r2SCAN+rVV10 predicts that RbAcSe2 [R-3m] has a unit-cell volume (hexagonal axes) of 430.7 Å³ and a number of formula units Z of 3.

r2SCAN+rVV10 predicts that TlIn2Bi2 [P-3m1] has a unit-cell volume of 165.8 Å³ and a number of formula units Z of 1.

GAM gives Co4Rh [I4/m] a unit-cell volume of 119.5 Å³ and a number of atoms in the cell of 10.

r2SCAN meta-GGA predicts that Sc4Ga3Al [Pmm2] has a unit-cell volume of 161.8 Å³ and a number of formula units Z of 1.

PET-OMAD-S (machine-learned potential) predicts that CdHg3S2TeSe [Amm2] has a unit-cell volume of 452.2 Å³, a number of atoms in the cell of 16 and a volume per atom of 28.26 Å³.

DFT (PBE) gives PbSi3Ge4 [P3m1] a unit-cell volume of 195.1 Å³ and a number of atoms in the cell of 8.

HSE06+D3 predicts that NdAlO3 [R-3c] has a unit-cell volume (hexagonal axes, 30 atoms) of 308.4 Å³.

r2SCAN+rVV10 predicts that MoHg6P13Te [P-3] has a unit-cell volume (42 atoms) of 893.8 Å³.

DFT-LDA gives RhCo5Al6 [P4/mmm] a unit-cell volume of 135.2 Å³ and a number of atoms in the cell of 12.

r2SCAN meta-GGA gives HfFe6Ge4Si2 [P6/mmm] (remark: doubtful: this method may have relaxed the cell to another structure than the given one) a unit-cell volume of 175.2 Å³ and a number of atoms in the cell of 13.

DFT (PBEsol) gives Cu10InPb [Pmmm] a unit-cell volume of 158.7 Å³, a number of formula units Z of 1 and a volume per atom of 13.23 Å³.

r2SCANh predicts that B20 cobalt monosilicide has a unit-cell volume of 82.88 Å³ and a number of formula units Z of 4.

DFT (PBEsol) predicts that Cd2Hg2ZnS5 [Imm2] has a unit-cell volume of 476.7 Å³ and a number of formula units Z of 2.

r2SCAN+rVV10 predicts that Gd2SnO2Cl4 [P-3m1] has a unit-cell volume of 204.4 Å³ and a number of atoms in the cell of 9.

DFT (PBEsol) predicts that CaRhBr6 [R-3] has a unit-cell volume (hexagonal axes) of 648.4 Å³ and a number of atoms in the cell of 24.

r2SCAN meta-GGA gives LaScNi2Ge2 [P-3m1] a unit-cell volume (6 atoms) of 108.7 Å³.